Q: What does r2SCAN meta-GGA give for Ruddlesden-Popper Sr2ZrO4 [I4/mmm]?
A: The mean electron effective mass is 0.56 m_e.

Q: What does r²SCAN+D4 give for Nb₂VTeSe₈ [#11]?
A: The formation energy is -0.7 eV/atom.

Q: What does r²SCAN+D3(BJ) give for NbW₃S₄Se₄ [#44]?
A: The volume is 20 Å³/atom.

Q: What does r²SCAN+rVV10 with HSE06 band edges give for a substitutional Co impurity at the Y site (Co_Y) in CsYCdSe₃ [#63]?
A: The emission width at 300 K (electron capture at charge 0) is 0.43 eV.